First-principles data

Crystal, Symmetry, Case, Functional, Remark, Result
AlGeP, P3m1, -, HSE06, -, calculated lowest direct bandgap 1.78 eV; calculated band gap with SOC 1.17 eV
Cr2Ni9Sn, P4/mmm, -, r2SCAN, -, principal EFG component V_zz at the Cr site 0.01 ×10²¹ V/m²; principal EFG component V_zz at the Sn site 1.21 ×10²¹ V/m²; EFG asymmetry parameter η at the Sn site 0.00
SrYBS4, P21/m, "(110)-oriented surface, B termination above half a plane of S and 2 S", r2SCAN, -, E_surf 0.32 J m-2
Sr2BN2F, Pnma, "lithium-on-strontium substitution (LiSr), 4c site (0.18, 0.25, 0.52), most favorable growth conditions for this defect", r2SCAN with HSE06 band edges, further charges may be stable, formation energy (E_F = E_g/2) 1.87 eV
Pb2LaNbO6, C2/m, -, SevenNet-l3i5+D3(BJ) (machine-learned potential), -, "G_VRH 36.32 GPa; VRH Young's modulus 97.27 GPa; ν_VRH 0.339; speed of sound (longitudinal, polycrystalline) 4.338 km s⁻¹; transverse elastic wave velocity in the polycrystal 2.140 km s⁻¹; Debye temperature from elastic constants 286.7 K"
Sc2SnTe4, C2/m, negative charge carriers (e⁻), r2SCAN + spin-orbit coupling, "The undoped crystal's own electrons and holes change the coefficient by 10 μV/K or more up to 10¹⁹ per cm³ at 300 K, up to 10²⁰ at 600 K and up to 10²⁰ at 900 K, and the second set's often at heavier doping and lower temperature too. Those values hang on the gap, and on giving electrons and holes the same relaxation time. r2SCAN usually makes a gap too narrow. HSE06 gives these bands a gap of 0.27 eV", maximum PF/τ at 300 K with a Seebeck coefficient of at least 100 μV/K in magnitude 13 ×10¹⁰ W/(m K² s)
KZn(HPO4)(H2PO4)·H2O, P-1, -, r2SCAN, -, principal EFG component V_zz at the K site -0.99 ×10²¹ V/m²; EFG asymmetry parameter η at the K site 0.63; magnitude of the K quadrupole coupling constant 1.44 MHz; highest pure quadrupole resonance frequency of potassium 0.768 MHz; principal EFG component V_zz at the Zn site 2.57 ×10²¹ V/m²; EFG asymmetry parameter η at the Zn site 0.86
dysprosium oxide, P-3m1, "interstitial hydrogen atom (H_i), Δμ at the growth limit of lowest defect ΔH_f", r2SCAN with HSE06 band edges, -, formation energy (E_F = E_g/2) 1.57 eV
YInTeO6, P312, -, r2SCAN, -, average Bader charge of Y 2.35 e; average Bader charge of In 1.99 e; average Bader charge of Te 3.44 e; average Bader charge of O -1.30 e
Ag2TeI6, P-31m, -, r2SCAN+D3(BJ), without LO-TO splitting, ω_max(Γ) 151 cm-1
ordered Ba0.5Ca0.5Se3, Amm2, -, HSE12s, -, atomic volume 31.6 Å3/atom
Y2ScPd9, P4/mmm, -, r2SCAN, -, avg. Bader vol. (Y) 13.1 Å³; avg. Bader vol. (Sc) 10.0 Å³; avg. Bader vol. (Pd) 18.2 Å³